First-principles data

compound & symmetry & case & method & remark & unpaired electron number in the q = +1 state & unpaired electron number in the q = 0 state \\
\hline
monoclinic Ca$_{2}$Ti$_{3}$O$_{8}$ & C2/m, #12 & hydrogen in an interstitial position & r2SCAN with HSE06 band edges & further charges may be stable & 0.00 & 1 \\